Pt$_3$SSe$_3$Te$_2$ in P3m1, trigonal by r2SCAN+D3(BJ) → unit cell volume (9 atoms) 199.3 Å³, volume per atom 22.14 Å³
InAlO$_2$ in R$\bar{3}$m, rhombohedral by PBEsol → unit cell volume (hexagonal axes, 12 atoms) 138.9 Å³
In$_2$AlN$_3$ in P$\bar{3}$m1, trigonal by r2SCAN → unit cell volume (6 atoms) 67.14 Å³
SiSO in I2$_1$2$_1$2$_1$, orthorhombic by LDA → unit cell volume 210.7 Å³, number of formula units Z 4, volume per atom 17.56 Å³
SnIrSSe$_3$ in Pm, monoclinic by optB86b-vdW → unit cell volume 129.5 Å³, number of formula units Z 1
Bi4MgS7 in Cm by r2SCAN+rVV10 → unit cell volume 596.4 Å³, number of formula units Z 2, volume per atom 24.85 Å³
Ag$_6$PNbS$_8$ in P$\bar{4}$m2, tetragonal by PBEsol → unit cell volume (Z = 1) 452.2 Å³, volume per atom 28.27 Å³
Zr$_3$S$_2$Se$_2$Te$_2$ in P3m1, trigonal by r2SCAN+D3(BJ) → unit cell volume (9 atoms) 241.1 Å³
TaSi in Cmmm, orthorhombic by PBEsol → unit cell volume (Z = 2) 61.66 Å³, volume per atom 15.42 Å³
Al2Sn2Se5 in C2/m by r2SCAN+rVV10 → unit cell volume 524.3 Å³, number of formula units Z 2
ScRh$_2$F$_9$ in P321, trigonal by r2SCAN → unit cell volume (12 atoms) 149.6 Å³
C40 vanadium disilicide in P6$_2$22, hexagonal by MACE-MPA-0 (machine-learned potential) → unit cell volume (Z = 3) 113.6 Å³
Ba$_4$Bi$_2$S in P2$_1$/c, monoclinic by PBE → unit cell volume (14 atoms) 632.9 Å³
Pt$_4$NiCu$_5$ in C2/m, monoclinic by EAM (force field) → unit cell volume 246.8 Å³, number of atoms in the cell 20
diamond-cubic germanium in Fd$\bar{3}$m, cubic by GFN1-xTB (tight binding) → unit cell volume 195.5 Å³, number of atoms in the cell 8, volume per atom 24.43 Å³
L10 PtCd by PBEsol → unit cell volume (Z = 1) 33.45 Å³